Calculated properties

Calculations on AsNNb3 (Pm-3m) with DFT (LDA) yield a conventional cell volume (Z = 1) of 71.86 Å³.
Calculations on Ga2HfTe4 (P3m1) with r²SCAN+D4 yield a volume of the unit cell of 219.9 Å³ and a number of formula units Z of 1.
With DFT-PBEsol, we obtain for H8HfSr2 (C2/m) a unit cell volume (Z = 2) of 259.4 Å³ and a volume per atom of 11.79 Å³.
With r²SCAN+D3(BJ), we obtain for CdLiNaO4Ti (I-4) a unit cell volume of 209.0 Å³, a number of atoms in the cell of 16 and a volume per atom of 13.06 Å³.
With DFT (r2SCAN), we obtain for Ag2HfTa5 (P-4m2) a cell volume V of 145.1 Å³ and a number of atoms in the cell of 8.
Calculations on Hg3Te4Zn (Amm2) with PET-OMAD-S (machine-learned potential) yield a volume of the conventional unit cell of 556.0 Å³ and a number of formula units Z of 2.
With PET-OMAD-S+D3(BJ) (machine-learned potential), we obtain for hexagonal GaS a unit-cell volume of 161.9 Å³ and a number of atoms in the cell of 8.
With rev-vdW-DF2, we obtain for ThAsS (P4/nmm) a conventional cell volume of 133.6 Å³ and a number of atoms in the cell of 6.
Calculations on ZnBe(CN2)2 (I-42d) with DFT (r2SCAN) yield a conventional cell volume (Z = 4) of 355.8 Å³.
Calculations on BiCa4Sn (P4mm) with DFT-PBE yield a conventional cell volume (6 atoms) of 202.5 Å³.
With PBE+U, we obtain for CrNaO4Y (Pbcm) a conventional cell volume (Z = 4) of 345.8 Å³.
With SOGGA, we obtain for Au2LaP2Sr (P-3m1) a unit cell volume of 130.9 Å³, a number of atoms in the cell of 6 and a volume per atom of 21.82 Å³.
Calculations on InSc2Te (R-3m) with DFT (r2SCAN) yield a cell volume (hexagonal axes, 12 atoms) of 303.0 Å³.
With DFT (r2SCAN), we obtain for Ga4HfMg3Ni8 (P-6m2) a volume of the conventional unit cell (16 atoms) of 221.9 Å³.
Calculations on GeSi5 (C2/m) with hybrid DFT (HSE06) yield a conventional cell volume of 492.5 Å³ and a number of formula units Z of 4.
Calculations on Al3BP4 (R3m) with PET-MAD-S 1.6 (machine-learned potential) yield a conventional cell volume (hexagonal axes, 24 atoms) of 440.6 Å³.
Calculations on Nb20WO53 (P4/m) with DFT (r2SCAN) yield a unit cell volume of 1142 Å³ and a number of formula units Z of 1.
Calculations on rutile F2Mn with B3LYP yield a unit cell volume (6 atoms) of 80.88 Å³.
With PET-MAD-S 1.6 (machine-learned potential), we obtain for Hg4PoTe3 (Pm-3m) a volume of the conventional unit cell of 230.7 Å³ and a number of atoms in the cell of 8.
Calculations on Cd3Y (Cmcm) with DFT-PBEsol yield a conventional cell volume (16 atoms) of 359.7 Å³.
Calculations on AlLa2O6Sc (P4/mmm) with MACE-MPA-0 (machine-learned potential) yield a volume of the conventional unit cell (Z = 1) of 122.9 Å³ and a volume per atom of 12.29 Å³.
Calculations on AuLiO4Sr2 (P4/mmm) with DFT (r2SCAN) yield a volume of the conventional unit cell (Z = 1) of 111.8 Å³.
With r²SCAN+D3(BJ), we obtain for beta-BiI a volume of the unit cell of 654.3 Å³ and a number of formula units Z of 8.
With PET-OMAD-S (machine-learned potential), we obtain for Ga4HfSb4ScZr2 (Imm2) a volume of the unit cell of 504.7 Å³ and a number of atoms in the cell of 24.
Calculations on LaY2InN (P4/mmm) with PET-OMAD-S (machine-learned potential) yield a volume of the unit cell of 116.5 Å³ and a number of formula units Z of 1.
With DFT (r2SCAN), we obtain for Cl3NaPb (Pm) a unit-cell volume (Z = 1) of 170.1 Å³.
With PBE+rVV10L, we obtain for AlN (Fm-3m) a unit cell volume of 67.09 Å³, a number of formula units Z of 4 and a volume per atom of 8.386 Å³.
With PET-OMAD-S (machine-learned potential), we obtain for PdTi2Zn (P4/mmm) (remark: doubtful: it relaxed to a cell whose proportions differ from the given one's by over 8%) a cell volume V (4 atoms) of 60.31 Å³.
Calculations on ordered FeNi5As0.5P0.5 (I4/mmm) with DFT-PBEsol yield a unit cell volume of 318.2 Å³, a number of atoms in the cell of 28 and a volume per atom of 11.37 Å³.
Calculations on Ag2ZnF4 (I-4) with SevenNet-0 (machine-learned potential) yield a unit-cell volume (Z = 2) of 301.4 Å³ and a volume per atom of 21.53 Å³.
With DFT (r2SCAN), we obtain for Mn3AlO6 (Pna21) a volume of the unit cell (Z = 4) of 413.2 Å³ and a volume per atom of 10.33 Å³.
Calculations on ordered Mg0.5Hg0.5S0.25Te0.75 (Pmm2) with hybrid DFT (HSE06) yield a unit cell volume (8 atoms) of 253.6 Å³.